With r²SCAN, we obtain for AgCrO4 (Cmcm) an energy of the lowest competing magnetic order relative to the lowest altermagnetic order of -3.8 meV per magnetic atom.